First-principles data

At the r²SCAN level, Nb₂Pd₄Pt in #12 shows an imaginary dielectric function ε_2 (interband only) at 3 eV of 31 and an imaginary dielectric function ε_2 (interband only) at 5 eV of 9.1.
At the r²SCAN level, Fe₂Zn₃ in #139 shows an optical absorption per unit volume of a small spherical particle in water between 400 and 700 nm of 18 μm²/μm³ and an optical absorption per unit volume of a small spherical particle in water between 700 and 1350 nm of 5.0 μm²/μm³.
At the HSE06 + SOC level, conduction electrons in C₃H₁₀CaCl₂N₂O₄ in #2 (remark: The electrons are so heavy that they may hop rather than move in bands, which the calculation assumes) shows a (PF/τ)_max (300 K) of 5.2 ×10¹⁰ W/(m K² s), a (PF/τ)_max (600 K) of 6.6 ×10¹⁰ W/(m K² s) and a (PF/τ)_max (900 K) of 7.2 ×10¹⁰ W/(m K² s).
At the r²SCAN level, Ca2Cu3Ga in P63/mmc shows a real part of the dielectric function at 633 nm of -2.7 and an imaginary dielectric function ε_2(633 nm) of 17.